1. FePt6V (space group P4/mmm): r²SCAN elastic constant (C11) 358 GPa, elastic constant (C12) 200 GPa, elastic constant (C13) 202 GPa, elastic constant (C33) 352 GPa, elastic constant (C44) 129 GPa, elastic constant (C66) 127 GPa
2. RuBrCl2 (space group Ama2): r²SCAN+rVV10 field gradient Vzz (Ru) 9.94 ×10²¹ V/m², field gradient's asymmetry (Ru) 0.03, quadrupole coupling size (Ru) 111 MHz, highest NQR line (Ru) 33.1 MHz, field gradient Vzz (Br) -39.1 ×10²¹ V/m², field gradient's asymmetry (Br) 0.30